| Crystal | Space group | System | Functional | (+/2+) level relative to the valence band maximum [eV] | (+/2+) level's depth below the conduction band minimum [eV] |
|---|---|---|---|---|---|
| Cu6Se8SnW | F-43m, no. 216 | vacancy on the Sn sublattice (VSn) | r²SCAN with HSE06 band edges | 0.54 | 0.51 |